First-principles data

| Formula | Space group | Method | 44 component of the elastic stiffness tensor in Voigt notation [GPa] | 55 component of the elastic stiffness tensor in Voigt notation [GPa] | 66 component of the elastic stiffness tensor in Voigt notation [GPa] | 15 component of the elastic stiffness tensor in Voigt notation [GPa] | 25 component of the elastic stiffness tensor in Voigt notation [GPa] | 35 component of the elastic stiffness tensor in Voigt notation [GPa] |
|---|---|---|---|---|---|---|---|---|
| IrRuS4 | P21/c | r²SCAN | 105 | 105 | 104 | 2.9 | 1.6 | 10.0 |